GaGeTe on In2Se3-oct by r2SCAN+rVV10 with HSE06 band edges (remark: unreliable, as it has next to no gap) => CBO (top layer relative to the bottom layer) 1.09 eV
1L-WTeS/1L-Mo0.75W0.25S2 by r2SCAN+rVV10 with HSE06 band edges => CBO (top layer relative to the bottom layer) -0.275 eV
1L-MoTe2/1L-HfS2 by r2SCAN+rVV10 with HSE06 band edges => CBO (top layer relative to the bottom layer) 1.04 eV
1L-WTeSe/1L-PtSSe by r2SCAN+rVV10 with HSE06 band edges => CBO (top layer relative to the bottom layer) -0.00759 eV
1L-GaS/1L-Bi2Se3 by r2SCAN+rVV10 with HSE06 band edges => CBO (top layer relative to the bottom layer) 1.87 eV
1L-PtTeS/1L-WSeTe by r2SCAN+rVV10 with HSE06 band edges (remark: unreliable, as it has next to no gap) => CBO (top layer relative to the bottom layer) -1.580 eV
1L-HfNI/1L-PtSTe by r2SCAN+rVV10 with HSE06 band edges => CBO (top layer relative to the bottom layer) -0.167 eV
1L-GeI2/1L-GaS by r2SCAN+rVV10 with HSE06 band edges => CBO (top layer relative to the bottom layer) -0.075 eV
SnO on MgAl2S4 by r2SCAN+rVV10 with HSE06 band edges => CBO (top layer relative to the bottom layer) 0.815 eV
1L-SnSe2/1L-ZnPS3 by r2SCAN+rVV10 with HSE06 band edges => CBO (top layer relative to the bottom layer) -1.76 eV
1L-PtS2/1L-WSi2N4 by r2SCAN+rVV10 with HSE06 band edges => CBO (top layer relative to the bottom layer) -1.31 eV
1L-LaOBr/1L-antimonene by r2SCAN+rVV10 with HSE06 band edges => CBO (top layer relative to the bottom layer) 1.01 eV
1L-Mo0.25W0.75Te2/1L-ZrS2 by r2SCAN+rVV10 with HSE06 band edges (remark: unreliable, as it has next to no gap) => CBO (top layer relative to the bottom layer) 1.18 eV
1L-PtSeTe/1L-WTeSe by r2SCAN+rVV10 with HSE06 band edges => CBO (top layer relative to the bottom layer) 0.160 eV
1L-CaI2/1L-MgAl2S4 by r2SCAN+rVV10 with HSE06 band edges => CBO (top layer relative to the bottom layer) 0.495 eV